Computed values

Compound	Space group	Method	Remark	Result
Pb2VO4	I4/mmm	DFT (PBEsol)	other calculations of this phase find no net moment	magnetic moment per formula unit 0.88 μB
tetragonal Sr2FeTcO6	I4/m, tetragonal	r2SCAN+U	-	net magnetic moment 3.0 μB/formula unit
orthorhombic Cs2SnO2S	Cmcm, orthorhombic	DFT (PBE)	-	net moment 0.00 μB per formula unit
rhombohedral ZnNi4O8	R-3m, rhombohedral	r2SCAN meta-GGA	-	total magnetic moment 0.00 μB per formula unit